Simulation summary

- wurtzite MgTe (space group P6_3mc, No. 186), point defect Mg(i): r2SCAN+rVV10 with HSE06 band edges ZPL energy for hole capture by the +1 charge state 2.08 eV, d_FC (hole capture, initial charge state +1) 0.43 eV, emission peak energy for radiative hole capture in charge state +1 1.65 eV, emission FWHM at 300 K for hole capture in charge state +1 0.36 eV